DFT results

LDA run on RbMgScN2 in P-4m2 finished: unit-cell volume (Z = 1) = 94.63 Å³, volume per atom = 18.93 Å³
LDA run on TaIr in P4/mmm finished: unit-cell volume (Z = 1) = 30.57 Å³, volume per atom = 15.29 Å³
r2SCAN run on Fe2Ir in Cmcm finished: unit-cell volume = 156.5 Å³, number of formula units Z = 4, volume per atom = 13.04 Å³
r2SCAN run on Ti2CuAl5 in Cmmm finished: unit-cell volume (16 atoms) = 238.3 Å³
r²SCAN+rVV10 run on C16H28N2O5S in P1 finished: unit-cell volume (52 atoms) = 441.0 Å³, volume per atom = 8.480 Å³
HSE06 run on Ba3CaSn2O8 in P-3m1 finished: unit-cell volume = 249.1 Å³, number of formula units Z = 1
r²SCAN+D4 run on Ca10Ge16B6O51 in Pba2 finished: unit-cell volume = 1868 Å³, number of atoms in the cell = 166
PET-OMAD-S (machine-learned potential) run on antifluorite Na2S in Fm-3m finished: unit-cell volume = 275.5 Å³, number of atoms in the cell = 12, volume per atom = 22.96 Å³
PET-OMat-S (machine-learned potential) run on Ca4In2Mn2O11 in P4/mmm (remark: not the ground state) finished: unit-cell volume (Z = 1) = 244.2 Å³, volume per atom = 12.85 Å³
PET-MAD-S 1.6 (machine-learned potential) run on Sc2Ru4GaTl in P4/mmm finished: unit-cell volume (Z = 1) = 126.3 Å³, volume per atom = 15.79 Å³
PET-MAD-S 1.6 (machine-learned potential) run on defect chalcopyrite HgGa2Se4 finished: unit-cell volume (14 atoms) = 366.2 Å³
r2SCAN run on PbCd5Te5S in R3 finished: unit-cell volume (hexagonal axes, 36 atoms) = 1251 Å³
rev-vdW-DF2 run on Al2Se2Te in R3m finished: unit-cell volume (hexagonal axes) = 352.7 Å³, number of formula units Z = 3, volume per atom = 23.51 Å³
PBEsol run on one-dimensional long-period superstructure PdCu3 in P4/mmm finished: unit-cell volume (Z = 7) = 342.4 Å³, volume per atom = 12.23 Å³
r²SCAN+rVV10 run on C16H17NO4 in P21 finished: unit-cell volume = 681.7 Å³, number of formula units Z = 2
EAM (force field) run on CuCo2Al3 in I4/mmm finished: unit-cell volume = 317.8 Å³, number of formula units Z = 4
PW91 run on CuRu3Al2 in P-3m1 finished: unit-cell volume (Z = 1) = 80.51 Å³
LDA run on Si3As4 in P-43m finished: unit-cell volume (Z = 1) = 145.1 Å³, volume per atom = 20.72 Å³
r²SCAN+rVV10 run on B2 SrS finished: unit-cell volume = 47.98 Å³, number of formula units Z = 1, volume per atom = 23.99 Å³
r2SCAN run on Al2In2SnO8 in C2/m finished: unit-cell volume = 329.6 Å³, number of atoms in the cell = 26
PET-MAD-S 1.6 (machine-learned potential) run on Sn5CdTe6 in C2/m finished: unit-cell volume = 762.3 Å³, number of atoms in the cell = 24
r²SCAN+rVV10 run on CsBeScSe3 in Cmcm finished: unit-cell volume = 628.8 Å³, number of atoms in the cell = 24
r2SCAN run on Ta2Nb2C5 in Cm finished: unit-cell volume = 218.4 Å³, number of formula units Z = 2, volume per atom = 12.13 Å³
optB86b-vdW run on CuAl2-type CuIn2 finished: unit-cell volume = 237.2 Å³, number of formula units Z = 4